Computed values

C4H3Cl4O4Rb (P-1) / r²SCAN+rVV10 and r²SCAN / electron Frohlich coupling: 6.24 / hole Frohlich coupling: 6.73 / mean longitudinal polar phonon: 46 meV